Ba2LuAuO6 (Fm-3m) / DFT-r2SCAN / distance to the next valence band 0.00 eV
C13H14FNO6 (P-1) / r²SCAN+rVV10 / distance to the next valence band 0.13 eV
Cs3KAu2H6 (cesium potassium gold hydride) (P-3m1) / r²SCAN+rVV10 / distance to the next valence band 0.35 eV
scheelite-type HfSiO4 (I41/a) / DFT-r2SCAN / distance to the next valence band 0.00 eV
NaLi2YSb2 (P-3m1) / DFT-r2SCAN / distance to the next valence band 0.37 eV
CdGa2I6 (cadmium gallium iodide) (R3) / r²SCAN+rVV10 / distance to the next valence band 0.64 eV
Cs3RbCu2As2 (cesium rubidium copper arsenide) (Pm) / r²SCAN+rVV10 / distance to the next valence band 0.58 eV
Ga2SbSe4 (P4/nnc) / r²SCAN+rVV10 / distance to the next valence band 0.00 eV
FrBrCl (I4/mmm) / r²SCAN+rVV10 / distance to the next valence band 0.06 eV
ErAgTe2 (erbium silver telluride) (P-421m) / r²SCAN+rVV10 / distance to the next valence band 0.16 eV
KMg2Cl5 (potassium magnesium chloride) (Cmcm) / DFT-r2SCAN / distance to the next valence band 0.26 eV
Li3PmTb2Se6 (C2/m) / DFT-r2SCAN / distance to the next valence band 0.08 eV